We ran r2SCAN on Mg6Ti9N16 (space group Cmcm) and found that its conventional cell volume (Z = 4) is 1219 Å³ and its volume per atom is 9.830 Å³.
When TaMoAs2I2 (space group Cm) is calculated with PBE+D3(BJ), the conventional cell volume is 268.5 Å³ and the number of formula units Z is 2.
When NiBe3 (space group Fm-3m) is calculated with r2SCAN, the conventional cell volume (Z = 4) is 133.6 Å³ and the volume per atom is 8.350 Å³.
When LiGdPtGe2 (space group I-4m2) is calculated with PBEsol, the conventional cell volume is 175.0 Å³ and the number of formula units Z is 2.
When LiTiO2 (space group I4_1/amd) is calculated with PBE, the conventional cell volume (16 atoms) is 140.6 Å³ and the volume per atom is 8.790 Å³.
We ran r2SCAN+rVV10 on CsPdPaSe3 (space group P21/m) and found that its conventional cell volume (Z = 2) is 356.0 Å³.
We ran HSEsol on K2S2 (space group P63/mmc) and found that its conventional cell volume is 234.4 Å³, its number of atoms in the cell is 8 and its volume per atom is 29.30 Å³.
We ran r2SCAN on Sc3AlGe (space group Pm-3m) and found that its conventional cell volume is 125.6 Å³, its number of formula units Z is 1 and its volume per atom is 25.11 Å³.